HfLi2N2 [P-3m1] by r2SCAN meta-GGA -> mode-averaged longitudinal polar-optical phonon energy 72 meV